DFT results

r²SCAN+rVV10 run on Ba3Fe2O6 (I4/mmm), element: Fe finished: maximum isomer shift difference Δδ between ⁵⁷Fe sites = 0.00 mm/s, QS of ⁵⁷Fe = 0.37 mm/s